Calculated properties

| crystal | symmetry | system | method | remark | result |
|---|---|---|---|---|---|
| BaGe$_4$O$_9$ | P321, No. 150 | germanium-site antimony (SbGe), 6g site at (0.15, 0.66, 0.59) | HSE | The perfect crystal gains by a distortion that a defect or a carrier set off in another calculation, so it is probably unstable at 0 K, and these numbers are for the undistorted form | E(+/-) - E$_{VBM}$ 3.85 eV; E$_{CBM}$ - E(+/-) 1.41 eV |
| YBiO$_4$ | P2/c, No. 13 | antisite bismuth on the yttrium sublattice (BiY) | HSE | further charges may be stable | E(2+/0) - E$_{VBM}$ 1.14 eV; E$_{CBM}$ - E(2+/0) 1.02 eV |
| 6H-RbMgF$_3$ | - | magnesium-site holmium (HoMg), Wyck. 2a, frac. coords. 0 0 0 | r²SCAN with HSE06 band edges | 4f levels left out | E(+/0) - E$_{VBM}$ 8.36 eV; E$_{CBM}$ - E(+/0) 0.94 eV |
| Sr$_5$Ti$_2$N$_6$ | C2/c, No. 15 | titanium-site cobalt (CoTi) | HSE | - | E(-/2-) - E$_{VBM}$ 2.09 eV; E$_{CBM}$ - E(-/2-) 0.50 eV |
| Sr$_3$Ge$_2$B$_6$O$_{16}$ | P$\bar{1}$, No. 2 | oxygen-site vacancy (VO), Wyck. 2i, x/a = 0.33, y/b = 0.93, z/c = 0.2 | DD-RSH-CAM | further charges may be stable | E(2+/0) - E$_{VBM}$ 5.53 eV; E$_{CBM}$ - E(2+/0) 3.42 eV |
| K$_4$Nb$_8$SiO$_{18}$(PO$_4$)$_4$ | P$\bar{4}$m2, No. 115 | oxygen-site fluorine (FO), 2g site at (0, 0.5, 0.75) | HSE | By its imaginary polar vibration the perfect crystal would distort at 0 K, and these numbers are for the undistorted form | E(+/0) - E$_{VBM}$ 3.48 eV; E$_{CBM}$ - E(+/0) 0.00 eV |
| T-YTaO4 | I41/a | F on O's site | HSE | - | E(+/0) - E$_{VBM}$ 4.86 eV; E$_{CBM}$ - E(+/0) 1.20 eV |
| β-Si$_3$N$_4$ | - | phosphorus–oxygen defect pair (P$_\text{Si}$–O$_\text{i}$) | PBE0 | the host may rearrange around P_Si–O_i(-3) | E(-/3-) - E$_{VBM}$ 5.28 eV |
| CuScS$_2$ | P3m1, No. 156 | sulfur-site vacancy (VS), Wyckoff 1c, x = 2/3, y = 1/3, z = 0.14 | DD-RSH-CAM | further charges may be stable | E(2+/0) - E$_{VBM}$ 0.80 eV; E$_{CBM}$ - E(2+/0) 1.47 eV |
| Cu2O | Pn-3m | Cl on O's site next to Cl on O's site | r²SCAN | - | E(0/-) - E$_{VBM}$ 0.59 eV; E(-/2-) - E$_{VBM}$ 1.04 eV |
| Mg$_3$MoN$_4$ | Pmn2$_1$, No. 31 | hydrogen at an interstitial site (H$_\text{i}$) | r²SCAN with HSE06 band edges | - | E(+/-) - E$_{VBM}$ 2.95 eV; E$_{CBM}$ - E(+/-) 1.30 eV |
| BaAu$_2$P$_4$ | Fddd, No. 70 | phosphorus-site vacancy (VP) | HSE | further charges may be stable | E(+/-) - E$_{VBM}$ 0.34 eV; E$_{CBM}$ - E(+/-) 0.35 eV |
| InGeTe$_3$ | R$\bar{3}$, No. 148 | tellurium-site iodine (ITe) | DD-RSH-CAM | - | E(+/0) - E$_{VBM}$ 1.23 eV; E$_{CBM}$ - E(+/0) 0.00 eV |
| beta-Ga2O3 | C2/m | interstitial O | PBE0 | - | E(+/0) - E$_{VBM}$ 1.84 eV; E(0/2-) - E$_{VBM}$ 3.69 eV |
| Mg$_3$WN$_4$ | Pmn2$_1$, No. 31 | magnesium interstitial (Mg$_\text{i}$) | r²SCAN with HSE06 band edges | - | E(2+/+) - E$_{VBM}$ 3.55 eV; E$_{CBM}$ - E(2+/+) 1.27 eV |
| hexagonal Er<sub>3</sub>CuSnS<sub>7</sub> | P6<sub>3</sub> | antisite tin on the erbium sublattice | r²SCAN with HSE06 band edges | 4f levels left out | E(+/0) - E$_{VBM}$ 0.75 eV; E$_{CBM}$ - E(+/0) 1.73 eV; E(0/-) - E$_{VBM}$ 0.80 eV; E$_{CBM}$ - E(0/-) 1.69 eV |